Computed values

- Cs₂YReN₄ (cesium yttrium rhenium nitride) (Pmn2₁): r2SCAN meta-GGA ΔHf -0.83 eV per atom
- intermetallic CaYPt₂In₄ (Amm2): r2SCAN meta-GGA CIELAB lightness L* 78, CIELAB a* 2, b* -1, C*ab 2
- Eu on InGaP₂ (001): r2SCAN with HSE06 band edges (remark: this method failed a lab check: a barrier's change between two contacts on one III–V crystal; this method failed a lab check: a barrier's change between two nitrides or other such compounds on Si or Ge) n-type Schottky barrier 0.28 eV, p-type Schottky barrier 1.45 eV
- Cu₂MoO₄ (copper molybdenum oxide) (C2/c): r2SCAN meta-GGA average electron effective mass 0.90 m0
- WC (101̄0) (P6̄m2) contact to In₂O₃ (110) (Ia3̄): r2SCAN+rVV10 with HSE06 band edges (remark: this method failed a lab check: a barrier's change between two metals on one substrate) n-type Schottky barrier -0.30 eV, p-type Schottky barrier 2.91 eV
- BiGaCr2S6 (P21/m): HSE06 hybrid DFT computed band gap Eg 1.90 eV
- RbAsOF2 (P212121): HSE06 hybrid DFT computed band gap Eg 5.23 eV
- thallium metaniobate (R3m): r2SCAN meta-GGA maximum zone-centre vibrational frequency of the computational cell 856.7 1/cm
- tetragonal MnFeAs (P4/nmm): r2SCAN meta-GGA Vzz at the Mn nucleus -3.03 ×10²¹ V/m², Mn-site field-gradient asymmetry parameter 0.00, Mn quadrupolar coupling constant CQ (absolute value) 24.2 MHz, Mn NQR frequency ν_NQR (highest line) 7.25 MHz, Vzz at the Fe nucleus 1.06 ×10²¹ V/m², Fe-site field-gradient asymmetry parameter 0.52
- intermetallic NbNiZn₂ (I4/mmm): r2SCAN + SOC magnetic polarization J (spin only) 0.13 T
- tricalcium diantimonide (P3̄m1): r2SCAN+rVV10 shifted to the HSE06 gap n(E ⊥ c) at 589 nm 3.63, index of refraction along c at a wavelength of 589 nm 3.73
- MgH₄C₄O₆ (C2/c), (111̄)-oriented surface, outermost layer MgH, subsurface 2 O, from the bulk band edges: HSE06 hybrid DFT conduction band minimum below the vacuum level 1.69 eV
- KBPO₄F (Cc): DD-RSH-CAM computed maximum gap around the Fermi energy 11.51 eV, computed ε(lowest unoccupied) − ε(highest occupied) 11.51 eV
- Ca₃Si₈P₁₄ (P2₁/c), vacant phosphorus site (VP), on the 4e position, fractional coordinates 0.16, 0.55, 0.87: DD-RSH-CAM (remark: further charges may be stable) (+/0) defect level above the top of the valence band 0.76 eV, donor ionization energy (+/0) 0.80 eV, acceptor ionization energy (0/−) 1.34 eV, (0/−) defect level below the bottom of the conduction band 0.21 eV
- Sr₁₁Ge₄N₆ (P4/nbm): r2SCAN meta-GGA splitting of the top two valence bands 0.00 eV
- Li₅La₅Si₄N₁₂ (P4̄b2), lanthanum antisite on the lithium site (LaLi), Wyckoff 8i, x = 0.12, y = 0.29, z = 0.14, growth conditions giving the defect its lowest formation energy: r2SCAN with HSE06 band edges (remark: further charges may be stable) formation energy with the Fermi level at midgap 0.34 eV